Calculated properties

With r²SCAN+rVV10 shifted to the HSE06 gap, we obtain for Ta₂SiTe₄ in P2₁/c, no. 14 a n∞ of 4.08, an electronic dielectric constant of 16.6, a real refractive index (589 nm) of 4.26, a long-wavelength Δn of 1.037, a 589 nm birefringence of 0.882 and an energy at which direct absorption first reaches 1 per micrometre of 0.64 eV.